Computed values

When orthorhombic CaSn2O3 (calcium tin oxide) [Pnma] is calculated with r2SCAN+rVV10, the unit cell volume (24 atoms) is 429.8 Å³.
We ran DFT (r2SCAN) on hexagonal Hf5Al3N (hafnium aluminum nitride) [P6_3/mcm] and found that its unit cell volume (Z = 2) is 317.3 Å³ and its volume per atom is 17.63 Å³.
When monoclinic ScInSe3 (scandium indium selenide) [P2/m] is calculated with hybrid DFT (HSE06), the unit cell volume (Z = 2) is 317.5 Å³ and the volume per atom is 31.75 Å³.
We ran GFN1-xTB (tight binding) on SnGe2Si5 [Pmm2] and found that its unit cell volume (8 atoms) is 189.3 Å³.
We ran PET-OMAD-S (machine-learned potential) on rhombohedral Au2In2SnSb (gold indium tin antimonide) [R3m] and found that its unit cell volume (hexagonal axes, Z = 3) is 438.0 Å³.
When Sb3B5N8 [P3m1] is calculated with PBE+D3(BJ), the unit cell volume (16 atoms) is 187.4 Å³.
When cubic LuBr2 (lutetium bromide) [Fm-3m] is calculated with DFT (PBE), the unit cell volume is 328.9 Å³ and the number of atoms in the cell is 12.
We ran hybrid DFT (HSE06) on tetragonal SnSi3O8 [P-4] and found that its unit cell volume (12 atoms) is 199.6 Å³.
When monoclinic Sn5GePb4 [Cm] is calculated with DFT (r2SCAN), the unit cell volume is 732.0 Å³, the number of formula units Z is 2 and the volume per atom is 36.60 Å³.
When hexagonal Ti3N2Se [P6_3/mmc] is calculated with DFT (r2SCAN), the unit cell volume is 141.4 Å³ and the number of formula units Z is 2.
We ran hybrid DFT (HSE06) on monoclinic Rb2HfBr4I2 [C2/m] and found that its unit cell volume is 721.5 Å³, its number of atoms in the cell is 18 and its volume per atom is 40.08 Å³.
We ran PET-OMat-S (machine-learned potential) on tetragonal YScGa2N4 (yttrium scandium gallium nitride) [P4/mmm] and found that its unit cell volume is 94.93 Å³ and its number of formula units Z is 1.
We ran DFT (r2SCAN) on orthorhombic Ag2AuTe3 (silver gold telluride) [Immm] and found that its unit cell volume is 294.6 Å³ and its number of atoms in the cell is 12.
We ran hybrid DFT (HSE06) on Y(SeO3)F [P21/m] and found that its unit cell volume (Z = 2) is 201.2 Å³.
We ran Stillinger-Weber (force field) on trigonal Hg8S7Se [P3m1] and found that its unit cell volume (16 atoms) is 407.6 Å³ and its volume per atom is 25.48 Å³.
We ran MACE-MPA-0 (machine-learned potential) on Cu2FeSnS4 [I-42m] and found that its unit cell volume (Z = 2) is 322.0 Å³ and its volume per atom is 20.12 Å³.
We ran DFT (PBEsol) on alpha-TiPt and found that its unit cell volume (Z = 2) is 60.45 Å³.
We ran DFT (PBEsol) on hexagonal In2GaAlS6 (indium gallium aluminum sulfide) [P-6m2] and found that its unit cell volume (10 atoms) is 206.2 Å³.
When rhombohedral Zr2TiTe6 (zirconium titanium telluride) [R-3] is calculated with r2SCAN+rVV10, the unit cell volume (hexagonal axes, 27 atoms) is 803.1 Å³ and the volume per atom is 29.75 Å³.
When rock-salt YN [Fm-3m] is calculated with SevenNet-l3i5 (machine-learned potential), the unit cell volume (8 atoms) is 119.2 Å³ and the volume per atom is 14.90 Å³.
We ran DFT (r2SCAN) on LiCuZnHfS4 [P222] and found that its unit cell volume (Z = 1) is 163.7 Å³.
When monoclinic SrSn2Te3 (strontium tin telluride) [C2/m] is calculated with DFT (LDA), the unit cell volume is 390.2 Å³ and the number of atoms in the cell is 12.
We ran r2SCAN+SOC on hexagonal BaPt3B2 (barium platinum boride) [P6/mmm] and found that its unit cell volume (Z = 1) is 90.60 Å³.
When trigonal Ge2Al2S5 [P-3m1] is calculated with vdW-DF-C09, the unit cell volume is 170.6 Å³, the number of atoms in the cell is 9 and the volume per atom is 18.95 Å³.
When orthorhombic HfZrTi2N2 (hafnium zirconium titanium nitride) [Amm2] is calculated with DFT (PBEsol), the unit cell volume is 164.4 Å³, the number of formula units Z is 2 and the volume per atom is 13.70 Å³.
We ran AM05 on cubic Zr2Pt6B (zirconium platinum boride) [Fm-3m] and found that its unit cell volume (36 atoms) is 551.2 Å³ and its volume per atom is 15.31 Å³.
We ran DFT (PBEsol) on Y2V2O3S3 [P-4m2] and found that its unit cell volume (Z = 1) is 160.5 Å³.
We ran CHGNet 0.3.0 (machine-learned potential) on trigonal TaNb6WC4 (tantalum niobium tungsten carbide) [P3m1] and found that its unit cell volume is 168.4 Å³ and its number of atoms in the cell is 12.
We ran PET-OMat-S+D3(BJ) (machine-learned potential) on tetragonal Mg2Cd3Se2Te3 [I-4m2] and found that its unit cell volume is 630.9 Å³ and its number of formula units Z is 2.
When tetragonal MnSi2 (manganese silicide) [I4/mcm] is calculated with DFT (PBE), the unit cell volume is 150.5 Å³, the number of formula units Z is 4 and the volume per atom is 12.54 Å³.
When tetragonal Ta-Tc-Ga compound TaTc6Ga [I4/mmm] is calculated with DFT (r2SCAN), the unit cell volume is 234.6 Å³ and the number of atoms in the cell is 16.
We ran PET-OMAD-S (machine-learned potential) on tetragonal Ru-Rh-Al compound Ru4RhAl5 [P4/m] and found that its unit cell volume (Z = 1) is 131.3 Å³.